{"compound": "rhombohedral InCdAsS", "space_group": "No. 160", "method": "WC", "unit cell volume (hexagonal axes, Z = 3) [Å³]": 322.8}
{"compound": "Mg2MnH6", "space_group": "Fm-3m", "method": "r²SCAN", "unit-cell volume [Å³]": 272.2, "number of formula units Z": 4, "volume per atom [Å³]": 7.560}
{"compound": "orthorhombic FeTi", "space_group": "No. 65", "method": "r²SCAN", "remark": "doubtful", "cell volume [Å³]": 163.4, "number of formula units Z": 6}
{"compound": "trigonal HfSnS₄", "space_group": "No. 156", "method": "PET-OMat-S+D3(BJ) (machine-learned potential)", "unit cell volume [Å³]": 266.9, "number of formula units Z": 2}
{"compound": "FePtAuNi", "space_group": "Pmmm", "method": "GGA-PBE", "remark": "not the ground state", "conventional cell volume [Å³]": 57.16, "number of atoms in the cell": 4, "volume per atom [Å³]": 14.29}
{"compound": "MgZn6O7", "space_group": "Cm", "method": "rigid-ion Morse (force field)", "cell volume [Å³]": 328.2, "number of atoms in the cell": 28}
{"compound": "rhombohedral WCa₃O₆", "space_group": "No. 148", "method": "r2SCAN+U", "conventional cell volume (hexagonal axes, 60 atoms) [Å³]": 832.8}
{"compound": "monoclinic Al₂Cd₄Y₃", "space_group": "No. 12", "method": "r²SCAN", "unit cell volume (Z = 2) [Å³]": 419.8, "volume per atom [Å³]": 23.32}
{"compound": "TiSHBr", "space_group": "R3m", "method": "HSE06+D3", "volume of the unit cell (hexagonal axes) [Å³]": 187.3, "number of formula units Z": 3}
{"compound": "InTe", "space_group": "Fm-3m", "method": "PET-OMat-S (machine-learned potential)", "volume of the unit cell (8 atoms) [Å³]": 249.2, "volume per atom [Å³]": 31.15}
{"compound": "cubic RuNaO₃", "space_group": "No. 204", "method": "r²SCAN", "unit cell volume [Å³]": 431.6, "number of atoms in the cell": 40, "volume per atom [Å³]": 10.79}
{"compound": "tetragonal GaAu₂Y₃", "space_group": "No. 123", "method": "HSE12+SOC", "volume of the unit cell [Å³]": 138.1, "number of formula units Z": 1}
{"compound": "orthorhombic NaAs", "space_group": "No. 19", "method": "HSEsol", "conventional cell volume [Å³]": 378.6, "number of formula units Z": 8, "volume per atom [Å³]": 23.66}
{"compound": "monoclinic LaN₂", "space_group": "No. 15", "method": "r2SCAN+rVV10", "unit cell volume [Å³]": 173.5, "number of formula units Z": 4, "volume per atom [Å³]": 14.46}
{"compound": "tetragonal Cu₂PdSc₂", "space_group": "No. 127", "method": "r²SCAN", "unit-cell volume (Z = 2) [Å³]": 165.3, "volume per atom [Å³]": 16.53}
{"compound": "orthorhombic Cr₂O₃", "space_group": "No. 71", "method": "MACE-MPA-0 (machine-learned potential)", "remark": "not the ground state", "unit cell volume (10 atoms) [Å³]": 108.2, "volume per atom [Å³]": 10.82}
{"compound": "trigonal IrSF", "space_group": "No. 156", "method": "rev-vdW-DF2", "unit cell volume (3 atoms) [Å³]": 46.48}
{"compound": "monoclinic V₂Ti₂CN", "space_group": "No. 12", "method": "GGA-PBEsol", "unit cell volume (Z = 4) [Å³]": 274.7, "volume per atom [Å³]": 11.44}
{"compound": "hexagonal CuNaS", "space_group": "No. 194", "method": "HSE", "unit cell volume [Å³]": 108.3, "number of atoms in the cell": 6}
{"compound": "Y2Ni2Ga", "space_group": "C2/c", "method": "r²SCAN", "unit cell volume (20 atoms) [Å³]": 367.4}
{"compound": "rock-salt PbSe", "space_group": "Fm-3m", "method": "PET-OMAD-S (machine-learned potential)", "unit cell volume (Z = 4) [Å³]": 227.5, "volume per atom [Å³]": 28.43}
{"compound": "monoclinic BiIn₂Ni₂Pd₂Sb", "space_group": "No. 6", "method": "r²SCAN", "cell volume (8 atoms) [Å³]": 154.4}
{"compound": "orthorhombic Lu₂O₂IBr", "space_group": "No. 51", "method": "HSEsol", "cell volume V [Å³]": 264.4, "number of formula units Z": 2}
{"compound": "triclinic MoTa₆PtLa₈O₃₂", "space_group": "No. 1", "method": "r²SCAN", "volume of the conventional unit cell [Å³]": 655.2, "number of atoms in the cell": 48}